Calculated properties

HSE06@PBE gives ordered W0.5Mo0.5O3 (Cmcm, #63) a calculated lowest direct band-gap energy E_dir of 1.521 eV.